r²SCAN run on ZnSc₄N₃ (P6₃/mmc, #194) finished: density of states at the Fermi level = 0.38 per eV per atom
r²SCAN run on Sc₄RhPt₂Zn (011̄2) (R3̄m, #166), terminated by a half-occupied layer of Pt, with 2 Sc beneath finished: directionally averaged tensile surface stress = 2.3 N/m
r²SCAN run on TiWB (Fmmm, #69) finished: interband ε2 at 3 eV = 19, interband ε2 at 5 eV = 12
r²SCAN run on TiNbPd₂ (P4/mmm, #123) finished: bare plasma frequency ωpl = 5.93 eV, rms Fermi velocity ⟨v_F²⟩^(1/2) = 4.46 ×10⁵ m/s, bulk resistivity × electron mean free path = 6.71 ×10⁻¹⁶ Ω m², min. plasma freq. = 5.57 eV, ωp,max = 6.58 eV, ρλ product along the best axis = 5.87 ×10⁻¹⁶ Ω m²